First-principles data

crystal  space group  functional  colour parameter L*  CIE a*  CIE b*  C*
intermetallic W2Ni3Ir4  C2/m, no. 12  r2SCAN meta-GGA  81  1  -2  2
intermetallic YCu3Zn  I4mm, no. 107  r2SCAN meta-GGA  85  3  17  17
intermetallic Rh2Ga  P63/mmc, no. 194  r2SCAN meta-GGA  84  -3  1  3
intermetallic Pd4Ag3  I4/mmm, no. 139  r2SCAN meta-GGA  83  0.00  5  5